DFT results

Nd3Te4 (space group I-43d)
functional: r2SCAN+rVV10
remark: metallic, and in good metals electrons carry most of the heat
P-wave velocity VP: 3.49 km s⁻¹
vt: 1.64 km s⁻¹
average sound speed v_avg: 1.84 km s⁻¹
Debye temperature: 175 K
minimum lattice thermal conductivity κ_min: 0.38 W/m·K

KUO3 (space group Pm-3m)
functional: r2SCAN+U
P-wave velocity VP: 5.98 km s⁻¹
vt: 3.26 km s⁻¹
average sound speed v_avg: 3.64 km s⁻¹
Debye temperature: 430 K
minimum lattice thermal conductivity κ_min: 1.1 W/m·K

Mg3AgIn12 (space group P4/mmm)
functional: DFT (r2SCAN)
remark: metallic, and in good metals electrons carry most of the heat
P-wave velocity VP: 2.88 km s⁻¹
minimum lattice thermal conductivity κ_min: 0.33 W/m·K